Calculated properties

hexagonal AlYCO (space group P6_3mc, hexagonal) by DFT-PBEsol => 193 nm refractive index 2.490, k (193 nm) 1.188, mean long-wavelength refractive index 2.756, optical anisotropy Δn (ne − no) -0.401
Pt4Ag3Sn (space group I4/mmm), +2.4% biaxial strain in the (110) plane by DFT-PBEsol (remark: doubtful: two programs disagree under PBEsol) => 193 nm refractive index 1.537